DFT results

BaCuO4Te (Cc, monoclinic) by r2SCAN+rVV10 -> total spin moment 0.00 μB per formula unit
Nb2AuN (Cmcm) by DFT (PBEsol) -> total magnetic moment 0.00 μB per formula unit
B2O6SnZn (R-3, rhombohedral) by r2SCAN meta-GGA -> magnetic moment 0.00 μB per formula unit
BNa3O3 (P63/m, hexagonal) by r2SCAN meta-GGA -> magnetic moment per formula unit 0.00 μB